- Tl3NdBi2S6 (space group C2/m): r2SCAN+rVV10 (remark: 4f levels left out) energy above hull 0.0 meV/atom, density 7.00 g/cm³, formation energy with spin-orbit coupling -0.817 eV/atom
- Sc3HgO (space group Pm-3m): r²SCAN mean Bader basin volume (Sc) 11.8 Å³, mean Bader basin volume (Hg) 37.5 Å³, mean Bader basin volume (O) 12.0 Å³
- SrLa2HfO6 (space group R3): r²SCAN bulk modulus 111 GPa
- SrZnIn4 (space group Cmcm): r²SCAN colour CIELAB (L*) 89, colour CIELAB (a*) 1, colour CIELAB (b*) 1, colour CIELAB (C*) 1
- CsBrO3 (space group R3m): r²SCAN (remark: signs depend on the cell's orientation) ions' part of the Pockels coefficient (r33) -0.79 pm/V, ions' part of the Pockels coefficient (r51) 1.05 pm/V, ions' part of the Pockels coefficient (r13) 0.92 pm/V, ions' part of the Pockels coefficient (r22) -0.54 pm/V
- Fe8Ni (space group I4/mmm): r²SCAN resistivity times mean free path along worst axis 11.6 ×10⁻¹⁶ Ω m², spin polarisation of current 62 %
- Li3Zn2SbO6 (space group C2/m), interstitial H, in the growth that favours it most: r2SCAN with HSE06 band edges formation energy with Fermi level in mid gap 0.55 eV
- Nb8Ni3Pd (space group C2/m): MACE-MPA-0 (machine-learned potential) formation energy -0.11 eV per atom
- HfZrAu2Ge4 (space group P4mm): r²SCAN formation energy -0.37 eV per atom
- Na2Ba2Mg15(01-12) surface (space group R-3m): r2SCAN+rVV10 work function 3.21 eV
- K4Br2IClF4 (space group Amm2): LDA formation energy -2.19 eV per atom
- Cu3Mg2SbO6(10-11) surface (space group R-3c): r²SCAN (remark: may be polar) surface energy 1.36 J/m²